Simulation summary

compound, space group, system, measured, functional, remark, result
La3O2NSe, "R3m, rhombohedral", -, -, r2SCAN meta-GGA, without LO-TO splitting, top zone-centre optical mode 463 cm-1
LaMnAu2, "P4/mmm, tetragonal", under biaxial strain of -1% in the (001) plane, -, DFT (PBEsol), -, theoretical bandgap energy 0.00 eV
MoAsF, "R3m, rhombohedral", uniaxial strain ε = +2.25% along [1-100], -, DFT-LDA, doubtful, hole effective mass (harmonic mean over directions) 1.595 m₀
MgFe2F6, "C2/m, monoclinic", -, -, r2SCAN+U, -, E_form -2.97 eV per atom
Li3Co2O5, P-1, -, -, r2SCAN+U, -, ρ_calc 4.55 g/cm3; energy relative to the most stable decomposition products 26 meV atom⁻¹
LiRu2O4, "Fd-3m, cubic", "double counting: following, kelvin: 600", -, PBEsol+DMFT at 600 K, -, "spectral weight on magnetic ions normalised to the total at the poorer edge of the DMFT energy gap, assigned 0 if there is no gap or a broad band sets it 0.0 %"
La3CuGeO7, P63, -, -, "r2SCAN, of the electrons alone, at long wavelengths", -, refr. index 2.132; birefringence 0.041
ScGe, Cmcm, -, -, PET-OMAD-S (machine-learned potential), -, E_form -0.91 eV per atom
TaO2I, "Cmcm, orthorhombic", temperature: 300, -, r2SCAN+rVV10, -, "4-phonon to total scattering rate ratio for heat-carrying modes (phonon BTE, r2SCAN, 300 K) 12 %; mean free path above which phonons carry half of the heat at 300 K (Boltzmann transport, r²SCAN) 40.0 nm"
Na3AuCd2S2, "R-3m, rhombohedral", -, -, DFT (PBE), -, ρ_calc 4.90 g/cm3; energy relative to the most stable decomposition products 52 meV atom⁻¹; cohesive energy per atom 2.44 eV per atom; DOS(EF) 0.11 per eV per atom
delafossite LuAgO2, -, -, -, G0W0@r2SCAN (with r2SCAN's spin-orbit coupling added), -, theoretical minimum direct band gap (G0W0+SOC) 4.59 eV; lowest direct bandgap relative to the fundamental bandgap (one-shot GW with spin-orbit interaction) 0.69 eV
Cs3SnCl, "P63/mmc, hexagonal", -, -, DFT (PBE), -, largest atomic magnetic moment 1.26 μ_B; net magnetization 0.09 T; absolute value of the spin polarization at EF 100 %; energy of the lowest non-ferromagnetic order relative to the ferromagnetic state 20 meV per magnetic atom
NbRuIrCo, "Pmmm, orthorhombic", -, -, MACE-MPA-0 (machine-learned potential), -, K0 280 GPa
TlBaO3, "Imma, orthorhombic", -, -, r2SCAN meta-GGA, -, total magnetic moment per atom 0.00 μ_B/atom
PZT 50/50, "P4mm, tetragonal", "Cl-for-O substitution (Cl_O) (next to 1 Zr), substituted fraction x = 1/18", -, DFT (PBEsol), -, unit-cell parameter a 5.614 Å; lattice constant c 4.629 Å; average nearest-neighbor distance at the doped site 2.526 Å; lattice volume change on a per-atom basis 7.773 %
CsCrF3, "P3121, trigonal", -, -, r2SCAN+U, -, ρ_calc 4.85 g/cm3; energy relative to the most stable decomposition products 58 meV atom⁻¹
NaPo, "P63/mmc, hexagonal", -, -, r2SCAN+rVV10, -, ρ_calc 5.59 g/cm3; cohesive energy per atom 2.47 eV per atom; DOS(EF) 0.465 per eV per atom
Te2BrCl, C2/m, -, -, HSE06 hybrid DFT, -, theoretical smallest direct gap 1.55 eV
AlOBr, Pca21, -, -, rev-vdW-DF2, -, atomic volume 20.3 Å^3/atom
TiSiS4, "C2/m, monoclinic", -, -, "r2SCAN, of the electrons alone, at long wavelengths", -, birefringence 0.835; refr. index 2.800
InPaF6, "I4, tetragonal", -, -, r2SCAN meta-GGA, -, ρ_calc 5.46 g/cm3; energy relative to the most stable decomposition products 32 meV atom⁻¹; cohesive energy per atom 5.27 eV per atom
CaNiGe2, "Cmcm, orthorhombic", -, -, r2SCAN meta-GGA, -, E_form -0.57 eV per atom
Tl2(IO3)3, "P-1, triclinic", -, -, r2SCAN+rVV10, -, total magnetic moment per atom 0.00 μ_B/atom
lutetium oxide, "R-3c, rhombohedral", spin-unpolarized, Lu2O3 (Ia-3): formation enthalpy -1900 kJ/mol, HSE06 hybrid DFT, -, E_form -3.63 eV per atom